With GGA-PBEsol, we obtain for As3N5 (C2/c) a min. optical phonon freq. at Γ (imag. as negative) of -196.7 cm⁻¹, a direction-averaged optical dielectric constant of 5.183 and an orientationally averaged refractive index in the long-wavelength limit of 2.277.

With r2SCAN meta-GGA, we obtain for Cs2Cu(CO3)2 (C2/m) an electron effective mass m* of 2.80 m₀.

With r2SCAN meta-GGA, we obtain for SnMg2S4 (Pnma, No. 62) a wavenumber of the most intense infrared band of 241 cm⁻¹, a band strength A of the most intense IR absorption of 498 km/mol, an IR intensity summed over all modes of 2955 km/mol and a frequency of the highest polar LO mode of 421 cm⁻¹.

Calculations on ordered BeTe0.5Se0.5 (I-42d, No. 122) (for T = 600 K) with r2SCAN meta-GGA yield a frequency at which the normalised accumulated lattice thermal conductivity for 100 nm crystallites reaches 50% of 101 cm⁻¹ and a frequency at which the normalised accumulated lattice thermal conductivity for 100 nm crystallites reaches 90% of 156 cm⁻¹.

With r2SCAN meta-GGA, we obtain for CuRh5 (P4/mmm, No. 123) a unit cell dimension a of 2.689 Å, a unit-cell parameter c of 11.12 Å, a theoretical density of 11.94 g/cm^3, a mean NN distance of 2.642 Å, a shortest Cu nearest-neighbour distance of 2.616 Å and a first-shell Cu bond distance (max.) of 2.689 Å.

With r2SCAN meta-GGA, we obtain for Al2Mo3Ge4 (C2, No. 5) a distance between the nearest aluminum and germanium atoms of 2.58 Å and a distance between the nearest molybdenum and germanium atoms of 2.59 Å.

Calculations on negative charge carriers (e⁻) in β′-As2Te3 with r²SCAN + SOC (remark: The undoped crystal's own electrons and holes change the coefficient by 10 μV/K or more up to 10¹⁹ per cm³ at 600 K and up to 10²⁰ at 900 K, and the second set's often at heavier doping and lower temperature too. Those values hang on the gap, and on giving electrons and holes the same relaxation time. r2SCAN usually makes a gap too narrow. In the DFT code and without spin-orbit coupling, HSE06 gives these bands a gap of 0.62 eV) yield a maximum S²σ/τ at 300 K for abs(S) ≥ 100 μV/K of 10 ×10¹⁰ W/(m K² s).

With r²SCAN+U, we obtain for CaFe2P4O14 (P-1, No. 2) (for T = 600 K) a lattice thermal conductivity of 1.7 W m-1 K-1, a lattice thermal conductivity without isotope scattering of 1.7 W m-1 K-1, a lattice thermal conductivity of a polycrystal with 100 nm grains of 1.6 W m-1 K-1, a lattice contribution to the thermal diffusivity of 0.57 mm²/s, a heat capacity at constant volume (C_v) of 2.96 MJ/(m³ K) and a heat-capacity-weighted anharmonic phonon linewidth as a percentage of frequency of 6.4.

With r2SCAN meta-GGA, we obtain for Cr2GaSe4 (Fd-3m, No. 227) an interband ε_2 at 3 eV of 4.9 and an interband ε_2 at 5 eV of 7.1.

Calculations on Ti2WZr2C5 (R-3m, No. 166) (R-3m-ordered, unlike-pair fraction 0%) with r²SCAN+SOC yield a DOS within ~0.4 eV of E_F of 0.224 states/eV per atom.

Calculations on the (100) surface plane of InRhCa (Pnma, No. 62) (Ca-terminated, with In beneath) with r2SCAN meta-GGA yield an electron work function of 2.76 eV.

With r2SCAN meta-GGA, we obtain for IrInScO6 (P-31c, No. 163) (for T = 300 K) a cubic anharmonic force as a percentage of the harmonic force at classical thermal displacements of 15, a percentage share of four-phonon interactions in the scattering of heat-conducting phonons of 4 and a percentage of lattice thermal conductivity from wave-like tunnelling of 3.

With HSE06 hybrid DFT, we obtain for the (10-11) surface plane of Mn2CaP2 (P-3m1, No. 164) (Mn-terminated, with P beneath, from the bulk band edges) a CBM depth below vacuum of 2.54 eV.

With r2SCAN meta-GGA, we obtain for ThGe2 (Cmmm, No. 65) an elastic modulus c44 of 61.4 GPa, an elastic modulus c55 of 62.0 GPa and an elastic modulus c66 of 77.5 GPa.

With r²SCAN+rVV10 with HSE06 band edges, we obtain for P4/mmm TaRu(110) on R-3m RbLaO2(10-14) (remark: this method failed a lab check: a barrier's change between two metals on one substrate) an electron injection barrier of 0.92 eV and a hole injection barrier of 3.82 eV.

With r²SCAN+U+rVV10, we obtain for CsCrVCl6 (P312) an electric field gradient V_zz at Cl of -9.77 ×10²¹ V/m², an EFG asymmetry (Cl) of 0.97, a size of the Cl NMR quadrupolar coupling C_Q of 19.3 MHz and a Cl NQR frequency ν_NQR (highest line) of 11.1 MHz.

With r2SCAN meta-GGA, we obtain for RhSn (P6/mmm) a K_0 of 150 GPa.

Calculations on Li on Zn's site in SrZn2(AsO4)2 (P21/c) (site 4e at 0.43 0.07 0.72) with r²SCAN with HSE06 band edges (remark: further charges may be stable) yield a ZPL energy for electron capture by the 0 charge state of 3.22 eV, a Franck-Condon shift d_FC for capture of an electron by a center of charge 0 of 1.33 eV, an average phonon energy for electron capture in charge state 0 of 62 meV, a lower limit of the Huang-Rhys parameter for electron capture at q = 0 of 21.3, a classical barrier for nonradiative electron capture in the 0 charge state of 0.67 eV and a luminescence peak if a centre of charge 0 captures an electron radiatively of 1.89 eV.

Calculations on NbTaZr (Imma, No. 74) with r2SCAN meta-GGA yield a ρλ product along the least favorable axis of 11.5 ×10⁻¹⁶ Ω m².

Calculations on YHg3 (P63/mmc) with PBEsol + SOC yield a free-carrier plasma frequency of 4.8 eV, a Fermi-surface rms of the electron group velocity of 0.63 ×10⁶ m/s, a total density of states at E_F (spin up + spin down) of 0.50 per eV per atom, an Eliashberg coupling constant λ of 0.62, an electron–phonon transport coupling constant λ_tr of 0.63 and an energy below which phonons contribute 50% of the transport coupling constant λ_tr of 6.4 meV.

Calculations on Na3ThC4O12 (R32, No. 155) with HSE06 hybrid DFT yield a largest unsigned sphere-projected magnetic moment among oxygen sites of 0.21 μ_B.

With PET-OMat-S (machine-learned potential), we obtain for SnTiBa2O6 (Fm-3m, No. 225) (at 3 gigapascals) a volume per atom of 13.6 A^3/atom.

With r2SCAN meta-GGA, we obtain for double perovskite RuLa2NaO6 (for T = 300 K) a median free path of the heat carriers of 41 nm, a median speed of heat-carrying phonons of 2.8 km/s and a τ_median of heat-conducting phonons of 11 ps.

With r2SCAN meta-GGA, we obtain for V2Ni3Ir4 (C2/m) a ρλ product along the least favorable axis of 13.5 ×10⁻¹⁶ Ω m² and a spin polarization of the current of -8 %.